First-principles data

Ge(100)/MgS(100) heterointerface
functional: r2SCAN+rVV10 with HSE06 band edges
valence-band offset (film minus the substrate): 2.67 eV
conduction-band offset (film minus the substrate): -0.493 eV

Immm RbO(001) on R-3m SrZrN2(10-14)
functional: r2SCAN+rVV10 with HSE06 band edges
valence-band offset (film minus the substrate): 0.415 eV
conduction-band offset (film minus the substrate): 2.77 eV

Pn-3m SiC2N4(100) on I4/mmm Ba2ZrO4(001)
functional: r2SCAN+rVV10 with HSE06 band edges
valence-band offset (film minus the substrate): -0.38 eV
conduction-band offset (film minus the substrate): 0.57 eV

InGaSb2(100) [zincblende (110)]/WSe2(0001) heterointerface
functional: r2SCAN+rVV10 with HSE06 band edges
valence-band offset (film minus the substrate): 0.664 eV
conduction-band offset (film minus the substrate): -0.640 eV

R-3m SrZrN2(10-14) on F-43m InP(110)
functional: r2SCAN+rVV10 with HSE06 band edges
valence-band offset (film minus the substrate): 0.278 eV
conduction-band offset (film minus the substrate): 0.0437 eV

F-43m CdS(110) on Pn-3m Cu2O(110)
functional: r2SCAN+rVV10 with HSE06 band edges
valence-band offset (film minus the substrate): -0.82 eV
conduction-band offset (film minus the substrate): -0.66 eV

Cc Cu2SiSe3(010) on P4mm BaTiO3(110)
functional: r2SCAN+rVV10 with HSE06 band edges
valence-band offset (film minus the substrate): 2.95 eV
conduction-band offset (film minus the substrate): 1.08 eV

Pm-3m KTaO3(110) on P21/c LaTaO4(001), fit 2
functional: r2SCAN+rVV10 with HSE06 band edges
valence-band offset (film minus the substrate): -0.990 eV
conduction-band offset (film minus the substrate): -2.56 eV